{"compound": "SrSn2Br2F4", "space_group": "I4/mmm", "method": "DFT-HSE06", "calculated least direct gap [eV]": 3.41}